| compound | space group | functional | result |
|---|---|---|---|
| Zr₃Sn₂Se₈ (zirconium tin selenide) | C2/m | r²SCAN+rVV10 | calculated logarithmic volume derivative of the minimum direct bandgap 5.30 eV; bulk modulus −V(∂P/∂V) 39.6 GPa |
| Cs₄Mn₃Cl₁₀ (cesium manganese chloride) | I4/mmm | r²SCAN+U+rVV10 | calculated logarithmic volume derivative of the minimum direct bandgap -0.19 eV; slope of ln(magnetic moment) vs. ln(volume) 0.09; bulk modulus −V(∂P/∂V) 30.2 GPa |
| LaYV₂O₈ (lanthanum yttrium vanadium oxide) | I4̄m2 | r²SCAN | calculated logarithmic volume derivative of the minimum direct bandgap -0.87 eV; bulk modulus −V(∂P/∂V) 122 GPa |
| ZnIn₂Te₄ (zinc indium telluride) | I4̄2m | r²SCAN+rVV10 | calculated logarithmic volume derivative of the minimum direct bandgap -1.62 eV; bulk modulus −V(∂P/∂V) 32.4 GPa |
| Sr₃Ga₈Ti₃O₂₀ (strontium gallium titanium oxide) | P1̄ | r²SCAN+U | calculated logarithmic volume derivative of the minimum direct bandgap -0.78 eV; slope of ln(magnetic moment) vs. ln(volume) 0.08; bulk modulus −V(∂P/∂V) 88.7 GPa |
| In₂CrTiF₈ (indium chromium titanium fluoride) | P1̄ | r²SCAN+U+rVV10 | calculated logarithmic volume derivative of the minimum direct bandgap 6.22 eV; slope of ln(magnetic moment) vs. ln(volume) 0.01; bulk modulus −V(∂P/∂V) 41.4 GPa |
| TaRuAs | F-43m | r²SCAN | calculated logarithmic volume derivative of the minimum direct bandgap -8.25 eV; bulk modulus −V(∂P/∂V) 207 GPa |